crystal & space group & theory & result \\
\hline
CsH7 & P213 & r2SCAN & density 1.75 g/cm³; energy above competing phases 25 meV/atom; cohesive energy 2.17 eV/atom \\
cubic perovskite rubidium tantalate & - & r2SCAN & density 7.96 g/cm³; cohesive energy 6.28 eV/atom \\
CoIr2Al3 & P-3m1, trigonal & PBEsol & density 11.35 g/cm³; mean distance to the nearest neighbour 2.515 Å; lattice constant a 4.161 Å; lattice constant c 5.116 Å; mean distance from Co to its 8 nearest neighbours 2.541 Å; mean distance from Ir to its 8 nearest neighbours 2.557 Å \\
La2CuNiO5 & C2/c, monoclinic & r2SCAN & density 6.90 g/cm³; energy above competing phases 46 meV/atom; cohesive energy 5.86 eV/atom \\